Computed values

NbNiIrGa [I-4m2] by r2SCAN meta-GGA => convex hull distance ΔE_hull 40 meV atom⁻¹, cohesive energy 5.75 eV/atom, Fermi-level density of states 0.13 per eV per atom, band value of the electronic specific heat coefficient 1.16 mJ/(mol K²), crystallographic density Dx 12.05 g/cm³, formation enthalpy with spin-orbit coupling -0.487 eV/atom
Co2NiRh [I4/mmm] by r2SCAN meta-GGA => convex hull distance ΔE_hull 23 meV atom⁻¹, cohesive energy 4.89 eV/atom, Fermi-level density of states 0.70 per eV per atom, band value of the electronic specific heat coefficient 6.60 mJ/(mol K²), crystallographic density Dx 9.87 g/cm³
C2TiV2 [Immm] by PBEsol+DMFT => electronic specific heat coefficient 4.985 mJ/(mol K²)
Li3O4Ta [P2/c] by r2SCAN meta-GGA => CV at 50 K 14.4 J/(mol K), CV at 100 K 49.6 J/(mol K), CV at 200 K 115.2 J/(mol K), CV at 298 K 149.6 J/(mol K), CV at 600 K 184.0 J/(mol K), CV at 1000 K 193.6 J/(mol K)
As4Fe4Hf2Zr [Pm] by r2SCAN meta-GGA => convex hull distance ΔE_hull 86 meV atom⁻¹, cohesive energy 5.01 eV/atom, Fermi-level density of states 0.27 per eV per atom, band value of the electronic specific heat coefficient 7.0 mJ/(mol K²), crystallographic density Dx 8.82 g/cm³, formation enthalpy with spin-orbit coupling -0.601 eV/atom
Pd3RhTe2 [Ibam] by r2SCAN meta-GGA => convex hull distance ΔE_hull 87 meV atom⁻¹, cohesive energy 3.96 eV/atom, Fermi-level density of states 0.71 per eV per atom, band value of the electronic specific heat coefficient 10.02 mJ/(mol K²), crystallographic density Dx 10.21 g/cm³, formation enthalpy with spin-orbit coupling -0.232 eV/atom
Sc3PdIn3Ge2 [P-62m] by r2SCAN meta-GGA => convex hull distance ΔE_hull 70 meV atom⁻¹, cohesive energy 4.10 eV/atom, Fermi-level density of states 0.49 per eV per atom, band value of the electronic specific heat coefficient 10.53 mJ/(mol K²), crystallographic density Dx 6.74 g/cm³
CaGeS2 [Pmc21] by r2SCAN meta-GGA => vibrational entropy at 50 K 11.2 J/(mol K), vibrational entropy at 100 K 39.6 J/(mol K), vibrational entropy at 200 K 90.0 J/(mol K), vibrational entropy at 298 K 125.6 J/(mol K), vibrational entropy at 600 K 192.8 J/(mol K), vibrational entropy at 1000 K 243.2 J/(mol K)
Sr2SnO4 [Pbam] by a learned potential, harmonic, on a structure that the potential relaxed and DFT didn't => edge ratio ν_high/ν_low of the lowest-lying vibrational band gap predicted by an ML potential (1 for a gapless spectrum) 1, zero-point energy from a machine-learned potential 56.6 meV atom⁻¹, MLIP vibrational entropy S_vib at 298 K 152.6 J/(mol K)
N4Ti3Zr [I4/mmm] by PBEsol+DMFT => electronic specific heat coefficient 9.608 mJ/(mol K²)
P4SSc5 [I4/m] by r2SCAN meta-GGA => convex hull distance ΔE_hull 0.0 meV atom⁻¹, cohesive energy 5.49 eV/atom, Fermi-level density of states 0.19 per eV per atom, band value of the electronic specific heat coefficient 4.5 mJ/(mol K²), crystallographic density Dx 3.40 g/cm³
Sc3NiAu2Zn3 [P-62m] by r2SCAN meta-GGA => convex hull distance ΔE_hull 5 meV atom⁻¹, cohesive energy 3.71 eV/atom, Fermi-level density of states 0.69 per eV per atom, band value of the electronic specific heat coefficient 14.58 mJ/(mol K²), crystallographic density Dx 8.39 g/cm³, formation enthalpy with spin-orbit coupling -0.626 eV/atom